Simulation summary

RbTlAgCl3 (P2_1/m) was studied in r2SCAN+rVV10 shifted to the HSE06 gap, where its photon energy hν at the 1 per micron onset of direct absorption equals 3.82 eV, its theoretical absorption threshold measured from the band-gap energy equals 0.31 eV, its photon energy hν at the 10 per micron onset of direct absorption equals 4.81 eV, its absorption coefficient at 589 nm from direct transitions equals 0.00 per μm and its ideal solar cell efficiency η (thickness L = 0.5 μm, direct absorption) equals 0.3 %. Within r2SCAN+U+rVV10, C14H20MnN2O14 (P-1) is found to have an electron DOS effective mass of 15 m_e, an effective DOS N_c (T = 300 K) of 1.5e+21 per cm³, a splitting between the lowest CB and the next like-spin CB of 0.06 eV, an exchange splitting between the conduction band minima of the two spin channels of 0.00 eV, a valence-band density-of-states effective mass of 13 m_e and a valence-band effective DOS at 300 K of 1.2e+21 per cm³.